{"compound": "Mg2Pt", "space_group": "P-3m1", "method": "PBE", "density ρ [g/cm^3]": 7.86, "decomposition energy ΔE_d (compound minus competing phases) [meV per atom]": 116, "cohesive energy [eV per atom]": 3.43, "DOS at the Fermi level [per eV per atom]": 0.29}
{"compound": "LaPdSn", "space_group": "P-62m", "method": "r²SCAN", "density ρ [g/cm^3]": 8.38, "cohesive energy [eV per atom]": 4.75, "DOS at the Fermi level [per eV per atom]": 0.24}